PET-OMAD-S (machine-learned potential) gives triclinic In2P2S2Te5Se (P1, no. 1) a volume of the unit cell of 360.0 Å³, a number of atoms in the cell of 12 and a volume per atom of 30.00 Å³.
PET-OMAD-S (machine-learned potential) predicts that orthorhombic CsPbSnI5 (Fmmm, no. 69) has a cell volume of 2495 Å³ and a number of atoms in the cell of 64.
DFT (PBEsol) predicts that monoclinic In4GaP2Sb3 (Cm, no. 8) has a cell volume (20 atoms) of 588.4 Å³.
r²SCAN+rVV10 predicts that orthorhombic CdF2·H2O (Cmc21, no. 36) has a conventional cell volume (24 atoms) of 215.3 Å³.
vdW-DF2 gives rhombohedral COTe (R3m, no. 160) a cell volume (hexagonal axes, Z = 3) of 264.9 Å³ and a volume per atom of 29.43 Å³.
PBE+D3(BJ) gives wurtzite InSb a cell volume (4 atoms) of 139.0 Å³.
DFT (PBEsol) gives Pd4SnN4 (P-43m) a conventional cell volume of 126.5 Å³ and a number of formula units Z of 1.
DFT (PBE) predicts that orthorhombic Pt2GeSi (Pmc21, no. 26) has a unit cell volume (8 atoms) of 129.8 Å³.